First-principles data

We ran HSE06 hybrid DFT on aluminum monoselenide (AlSe) [R3m] and found that its unit cell volume (hexagonal axes) is 336.4 Å³ and its number of formula units Z is 6.

When Rh₂Ga₂Sn [P3̄m1] is calculated with DFT (PBEsol), the cell volume V (Z = 1) is 83.98 Å³ and the volume per atom is 16.80 Å³.

When Sr₂AgO₆I [Fm3̄m] is calculated with DFT (PBEsol), the unit-cell volume is 563.0 Å³, the number of atoms in the cell is 40 and the volume per atom is 14.08 Å³.

When SnWO5 [Pm] is calculated with PET-OMat-S (machine-learned potential), the unit cell volume (7 atoms) is 99.58 Å³ and the volume per atom is 14.23 Å³.

When tantalum digermanide (TaGe₂) [Fddd] is calculated with GAM (remark: doubtful: it relaxed to a cell whose proportions differ from the given one's by over 8%), the unit cell volume is 374.6 Å³, the number of atoms in the cell is 24 and the volume per atom is 15.61 Å³.

When Sc₃RhC₄ [Immm] is calculated with MACE-MPA-0 (machine-learned potential), the unit-cell volume is 187.3 Å³ and the number of formula units Z is 2.

When HfAgGa [P-6m2] is calculated with r2SCAN meta-GGA, the volume of the conventional unit cell (Z = 1) is 53.43 Å³.

We ran PET-OMat-S (machine-learned potential) on Nb4VMo3Cr16 [P-43m] and found that its conventional cell volume (Z = 1) is 323.5 Å³ and its volume per atom is 13.48 Å³.

We ran MS2 on gallium nitride (GaN) and found that its cell volume V is 44.73 Å³ and its number of atoms in the cell is 4.

We ran HISS on V₂Ir₃In [P4/mmm] (remark: doubtful: the cells may be in different spin or electronic states, so their differences needn't come from the stated change) and found that its unit cell volume (Z = 1) is 87.38 Å³ and its volume per atom is 14.56 Å³.

When NaCa₂Cu₃Sb₃ [Pmmn] is calculated with r2SCAN meta-GGA, the cell volume V is 406.1 Å³ and the number of formula units Z is 2.

We ran r2SCAN meta-GGA on Ti₂ZnGa₃ [Cmmm] and found that its unit cell volume (Z = 2) is 182.0 Å³.

We ran DFT (PBEsol) on Ba₃SiO [Imma] and found that its unit cell volume (20 atoms) is 590.5 Å³ and its volume per atom is 29.52 Å³.

When YInN2 [Pna21] is calculated with r2SCAN meta-GGA, the unit-cell volume is 267.0 Å³ and the number of formula units Z is 4.

When Sr₃YSn₁₂ [P4/mmm] is calculated with r2SCAN meta-GGA, the cell volume V (16 atoms) is 444.0 Å³ and the volume per atom is 27.75 Å³.

We ran OFR2 on SrRuIrAs₂ [I4̄m2] and found that its unit cell volume is 198.1 Å³ and its number of atoms in the cell is 10.

When LiMgPtSn [F-43m] is calculated with revPBE, the unit cell volume is 279.4 Å³, the number of formula units Z is 4 and the volume per atom is 17.46 Å³.

When erbium oxyfluoride (ErOF) [P2₁/c] is calculated with r2SCAN meta-GGA, the volume of the conventional unit cell is 162.8 Å³, the number of atoms in the cell is 12 and the volume per atom is 13.57 Å³.

When PbHgS₂ [R3̄m] is calculated with r²SCAN+rVV10, the conventional cell volume (hexagonal axes, Z = 3) is 279.0 Å³ and the volume per atom is 23.25 Å³.

When C8H18N2Se4 [C2/m] is calculated with r²SCAN+D3(BJ)-ATM, the unit cell volume is 756.5 Å³, the number of atoms in the cell is 64 and the volume per atom is 11.82 Å³.

We ran r2SCAN meta-GGA on Pd3AuBi2Sb6 [R-3] and found that its volume of the conventional unit cell (hexagonal axes) is 875.2 Å³, its number of atoms in the cell is 36 and its volume per atom is 24.31 Å³.

When WCrPt₆ [P4/mmm] is calculated with r2SCAN meta-GGA, the unit-cell volume (Z = 1) is 121.2 Å³.

When BaMg₂AgSi [Fmm2] is calculated with r2SCAN meta-GGA, the unit cell volume is 502.8 Å³ and the number of formula units Z is 4.

When lead metaniobate (PbNb₂O₆) [Pbcn] is calculated with DFT (PBEsol), the conventional cell volume is 485.6 Å³ and the number of formula units Z is 4.

When PbSe [F-43m] is calculated with DFT-LDA, the volume of the unit cell (8 atoms) is 296.6 Å³.

When Ga₄SnSb₂Se [I4̄2m] is calculated with r²SCAN+rVV10, the unit cell volume (16 atoms) is 440.6 Å³.

When La₂AsTe [P4/mmm] is calculated with DFT-LDA, the cell volume V is 119.8 Å³ and the number of atoms in the cell is 4.

When BST50 (BaSrTi₂O₆) [Amm2] is calculated with PET-OMat-S (machine-learned potential), the unit cell volume (20 atoms) is 258.6 Å³.

When θ-Al2Cu [I4/mcm] is calculated with DFT (PBEsol), the unit-cell volume is 173.6 Å³ and the number of atoms in the cell is 12.

When LaRhI [P3̄m1] is calculated with r²SCAN+rVV10, the unit cell volume (6 atoms) is 188.7 Å³.

We ran DFT (PBEsol) on BaBi₂O₄ [Cmcm] and found that its unit-cell volume is 478.1 Å³ and its number of atoms in the cell is 28.

We ran DFT (PBEsol) on CsCuPo [P4/nmm] and found that its unit-cell volume is 197.8 Å³, its number of atoms in the cell is 6 and its volume per atom is 32.97 Å³.